Calculated properties

| Compound | Method | Remark | Result |
|---|---|---|---|
| amorphous Sn42Si24Zr20In14 oxide | r2SCAN+rVV10 | a learned potential made the glass | harmonic heat capacity (500 K) 0.520 J/(g K); harmonic heat capacity (600 K) 0.541 J/(g K) |
| amorphous Sn61Zn20Hf19 oxide | r2SCAN+rVV10 | a learned potential made the glass | harmonic heat capacity (100 K) 0.153 J/(g K); harmonic heat capacity (150 K) 0.227 J/(g K); harmonic heat capacity (200 K) 0.285 J/(g K); harmonic heat capacity (250 K) 0.328 J/(g K); harmonic heat capacity (300 K) 0.359 J/(g K); harmonic heat capacity (400 K) 0.399 J/(g K) |
| amorphous SiAlZrBON (19.4 at.% Si, 10.8 at.% Al, 3.7 at.% Zr, 3.4 at.% B, 52.6 at.% O and 10 at.% N) | r2SCAN+rVV10 | a learned potential made the glass | harmonic heat capacity (500 K) 0.902 J/(g K); harmonic heat capacity (600 K) 0.958 J/(g K) |
| amorphous SiBON (34 at.% Si, 1.8 at.% B, 51.4 at.% O and 12.8 at.% N) | r2SCAN+rVV10 | a learned potential made the glass; the cells have voids | harmonic heat capacity (100 K) 0.240 J/(g K); harmonic heat capacity (150 K) 0.391 J/(g K); harmonic heat capacity (200 K) 0.522 J/(g K); harmonic heat capacity (250 K) 0.634 J/(g K); harmonic heat capacity (300 K) 0.729 J/(g K); harmonic heat capacity (400 K) 0.876 J/(g K) |
| amorphous Ge-Te-Ag (38 at.% Te and 19 at.% Ag, balance Ge) | r2SCAN+rVV10 | a learned potential made the glass | harmonic heat capacity (500 K) 0.246 J/(g K); harmonic heat capacity (600 K) 0.247 J/(g K) |
| amorphous Zn45In34Sn21 oxide | r2SCAN+rVV10 | a learned potential made the glass | harmonic heat capacity (100 K) 0.186 J/(g K); harmonic heat capacity (150 K) 0.268 J/(g K); harmonic heat capacity (200 K) 0.330 J/(g K); harmonic heat capacity (250 K) 0.375 J/(g K); harmonic heat capacity (300 K) 0.407 J/(g K); harmonic heat capacity (400 K) 0.447 J/(g K) |
| amorphous niobium tantalum titanium oxide (Ta/(Nb+Ta+Ti) = 0.3, Ti/(Nb+Ta+Ti) = 0.3) | r2SCAN+rVV10 | a learned potential made the glass | harmonic heat capacity (100 K) 0.174 J/(g K); harmonic heat capacity (150 K) 0.265 J/(g K); harmonic heat capacity (200 K) 0.335 J/(g K); harmonic heat capacity (250 K) 0.389 J/(g K); harmonic heat capacity (300 K) 0.429 J/(g K); harmonic heat capacity (400 K) 0.481 J/(g K) |
| amorphous aluminum hafnium silicon zirconium oxide (Hf/(Al+Hf+Si+Zr) = 0.18, Si/(Al+Hf+Si+Zr) = 0.14, Zr/(Al+Hf+Si+Zr) = 0.07) | r2SCAN+rVV10 | a learned potential made the glass | harmonic heat capacity (500 K) 0.656 J/(g K); harmonic heat capacity (600 K) 0.688 J/(g K) |
| amorphous boron strontium oxide (Sr/(B+Sr) = 0.37) | r2SCAN+rVV10 | a learned potential made the glass | harmonic heat capacity (100 K) 0.279 J/(g K); harmonic heat capacity (150 K) 0.384 J/(g K); harmonic heat capacity (200 K) 0.466 J/(g K); harmonic heat capacity (250 K) 0.534 J/(g K); harmonic heat capacity (300 K) 0.592 J/(g K); harmonic heat capacity (400 K) 0.683 J/(g K) |
| amorphous La82Zr18 oxide | r2SCAN+rVV10 | a learned potential made the glass | harmonic heat capacity (500 K) 0.388 J/(g K); harmonic heat capacity (600 K) 0.396 J/(g K) |
| amorphous 90.1SiO2–5.5Al2O3–4.4P2O5 (mol%) | r2SCAN+rVV10 | a learned potential made the glass | harmonic heat capacity (500 K) 0.970 J/(g K); harmonic heat capacity (600 K) 1.04 J/(g K) |
| amorphous silicon aluminum boron barium oxide (Al/(Si+Al+B+Ba) = 0.3, B/(Si+Al+B+Ba) = 0.1, Ba/(Si+Al+B+Ba) = 0.08) | r2SCAN+rVV10 | a learned potential made the glass | harmonic heat capacity (500 K) 0.863 J/(g K); harmonic heat capacity (600 K) 0.917 J/(g K) |
| amorphous SiBON (39.3 at.% Si, 3.4 at.% B, 4.6 at.% O and 52.7 at.% N) | r2SCAN+rVV10 | a learned potential made the glass | harmonic heat capacity (100 K) 0.157 J/(g K); harmonic heat capacity (150 K) 0.307 J/(g K); harmonic heat capacity (200 K) 0.451 J/(g K); harmonic heat capacity (250 K) 0.579 J/(g K); harmonic heat capacity (300 K) 0.690 J/(g K); harmonic heat capacity (400 K) 0.857 J/(g K) |
| amorphous Te-S-As-Ge (20 at.% S, 15 at.% As and 9 at.% Ge, balance Te) | r2SCAN+rVV10 | a learned potential made the glass | harmonic heat capacity (500 K) 0.256 J/(g K); harmonic heat capacity (600 K) 0.257 J/(g K) |
| amorphous Te-Si-Ge (30 at.% Si and 12 at.% Ge, balance Te) | r2SCAN+rVV10 | a learned potential made the glass | harmonic heat capacity (100 K) 0.179 J/(g K); harmonic heat capacity (150 K) 0.213 J/(g K); harmonic heat capacity (200 K) 0.233 J/(g K); harmonic heat capacity (250 K) 0.245 J/(g K); harmonic heat capacity (300 K) 0.253 J/(g K); harmonic heat capacity (400 K) 0.261 J/(g K) |
| amorphous Co-B-Si (24 at.% B and 9 at.% Si, balance Co) | DFT (r2SCAN) | a learned potential made the glass | harmonic heat capacity (500 K) 0.521 J/(g K); harmonic heat capacity (600 K) 0.533 J/(g K) |